{"compound": "Ga5 P3 S1 Se2", "space_group": "Pmm2, #25", "method": "r²SCAN shifted to the HSE06 gap", "refractive index at 589 nm for light polarized along a": 2.95, "refractive index at 589 nm for light polarized along b": 2.95, "real part of the refractive index for E ∥ c at 589 nm": 2.96}
{"compound": "P1 S2 Ti2", "space_group": "R-3m, #166", "method": "r²SCAN+rVV10", "remark": "metallic, and in good metals electrons carry most of the heat", "bulk modulus divided by modulus of rigidity": 1.59, "speed of sound (longitudinal) [km s⁻¹]": 5.37, "transverse acoustic velocity [km s⁻¹]": 3.14, "mean acoustic wave velocity [km s⁻¹]": 3.48, "Debye temperature T_D [K]": 397, "glass limit of κ_lat [W/m·K]": 0.95}
{"compound": "Y3ScIr8", "space_group": "R3m", "system": "193Ir Mössbauer spectrum", "method": "DFT-r2SCAN", "average isomer shift relative to Ir metal [mm/s]": 1.07}
{"compound": "cesium manganese fluoride CsMn2F6", "space_group": "Imma, #74", "method": "DFT-HSE06", "size of the largest magnetic moment inside any manganese atomic sphere [Bohr magnetons]": 4.13, "size of the largest magnetic moment inside any fluorine atomic sphere [Bohr magnetons]": 0.10}